DFT results

compound & space group & system & theory & result \\
\hline
Y2CoPd intermetallic & P4/mmm & - & r²SCAN & net magnetic moment μ 0.22 Bohr magnetons per atom \\
Ti5Ge3 on a ZnSe(001) substrate & - & - & r²SCAN & energy per unit interface area 0.36 J/m^2 \\
LiMgCu12Al2 intermetallic & Imm2 & - & MGGAC & calculated band-gap energy 0.00 eV \\
calcium silver telluride (CaAg2Te2) & P-3m1 & - & MS2 & CBM effective mass 0.14 m₀ \\
Rb2YOsO6 & Fm-3m & - & r²SCAN & real part ε_1 of the complex permittivity for 633 nm light 6.0; imaginary dielectric function ε_2(633 nm) 0.36 \\
indium gallium oxide (InGaO3) & R-3 & 300 K & r²SCAN & κ_L along a 11 W/(m K); LTC along the b-axis 11 W/(m K); κ_L along c 12 W/(m K) \\
vanadium iron silicide (VFe3Si2) & P-3m1 & (11-20)-oriented surface & r²SCAN & E_surf 2.13 J/m^2 \\
MgVI4 & P2/m & - & PET-OMat-S+D3(BJ) (machine-learned potential) & shear modulus (VRH average) 11.38 GPa; polycrystalline Young's modulus (Hill) 29.13 GPa; Poisson's ratio ν_H in the Hill approximation 0.280 \\